Calculations on Pd (space group Fm-3m) with DFT (PBEsol) yield a unit cell volume (4 atoms) of 58.15 Å³ and a volume per atom of 14.54 Å³.
With HSE06 hybrid DFT, we obtain for Mg5Ni6Al (space group Immm) a unit cell volume of 321.5 Å³ and a number of atoms in the cell of 24.
With r2SCAN meta-GGA, we obtain for Y4Zr3ScP4 (space group C2/m) a unit cell volume (24 atoms) of 500.4 Å³.
With r2SCAN meta-GGA, we obtain for Ag2HgGeSe2S2 (space group C2) a unit cell volume (16 atoms) of 394.4 Å³.
With HSE06 hybrid DFT, we obtain for ZrSi2-type hafnium disilicide a unit cell volume of 194.5 Å³ and a number of atoms in the cell of 12.
Calculations on HoPt3 (space group Pm-3m) with revPBE+D3 yield a unit cell volume of 65.88 Å³ and a number of formula units Z of 1.
Calculations on Ba3GaSb (space group C2/m) with r2SCAN+rVV10 yield a unit cell volume of 816.4 Å³, a number of atoms in the cell of 20 and a volume per atom of 40.82 Å³.
Calculations on CaGaSiH (space group P3m1) with DFT-LDA yield a unit cell volume (4 atoms) of 63.17 Å³.